* O3RhSc (space group P21/c, #14), magnesium atom occupying a scandium lattice site: r²SCAN, against HSE06's band edges defect's acceptor level, above the valence-band top 0.40 eV, defect's deepest level, from the nearer band edge 0.40 eV